First-principles data

r2SCAN+D3(BJ) run on AgCF3O3S [R-3], two-dimensional (2D) nanosheet, 2-layer finished: cleavage energy = 0.12 J/m²
hybrid DFT (HSE06) run on Na2In2IrO6 [C2/m] finished: sizes of the largest moments within atomic spheres (Ir) = 0.55 μB
HSE06 with r2SCAN's spin-orbit shift run on WSeTe/WTe2 bilayer finished: theoretical lower sheet's gap = 1.14 eV, theoretical upper sheet's gap = 1.49 eV
r2SCAN+U run on nickel cobalt chromium oxide NiCoCrO4 [P4_122] finished: vibrational free energy (50 K) = 70 meV/atom, vibrational free energy (100 K) = 69 meV/atom, vibrational free energy (200 K) = 62 meV/atom, vibrational free energy (298 K) = 49 meV/atom, vibrational free energy (600 K) = -28 meV/atom, vibrational free energy (1000 K) = -185 meV/atom
DFT-PBEsol run on Zr3CrAl3Si2 [P-62m] finished: magnetic moment = 0.10 μB per atom
DFT (r2SCAN) run on CuIn0.75B0.25S2 [I-42d], statistically disordered mixed crystal finished: volume = 19.4 Å³ per atom
DFT (r2SCAN) run on indium trihydroxide (In(OH)3) [R-3] finished: volume = 9.1 Å³ per atom
DFT (r2SCAN) run on zirconium nickel copper silicide Zr2NiCu3Si4 [P-4m2] finished: interband ε2 (3 eV) = 15, interband ε2 (5 eV) = 10
DFT (r2SCAN) run on Ba4YBi3O12 [Im-3m] finished: colour CIELAB (L*) = 47, colour CIELAB (a*) = -4, colour CIELAB (b*) = -1, colour CIELAB (C*) = 4
HSE06 with spin–orbit coupling run on lutetium digermanate (Lu2Ge2O7) [C2/m], negative charge carriers (e⁻) finished: highest power factor over relaxation time (300 K) = 2.6 ×10¹⁰ W/(m K² s), highest power factor over relaxation time (600 K) = 7.4 ×10¹⁰ W/(m K² s), highest power factor over relaxation time (900 K) = 13 ×10¹⁰ W/(m K² s)
r2SCAN with spin–orbit coupling run on Cu2O3Si [Imm2] (remark: The undoped crystal's own electrons and holes change the coefficient by 10 μV/K or more up to 10¹⁸ per cm³ at 600 K and up to 10¹⁹ at 900 K, and the second set's often at heavier doping and lower temperature too. Those values, of which some even have their sign reversed, hang on the gap, and on giving electrons and holes the same relaxation time. r2SCAN usually makes a gap too narrow. HSE06 gives these bands a gap of 2.34 eV; The holes are so heavy that they may hop rather than move in bands, which the calculation assumes) finished: undoped carriers of each sign (600 K) = 3.2e+16 per cm³, undoped carriers of each sign (900 K) = 1.3e+18 per cm³
DFT (r2SCAN) run on V-W-Cr compound V5W5Cr2 [C2/m] finished: mean Bader basin volume (V) = 10.7 Å³, mean Bader basin volume (W) = 18.2 Å³, mean Bader basin volume (Cr) = 12.2 Å³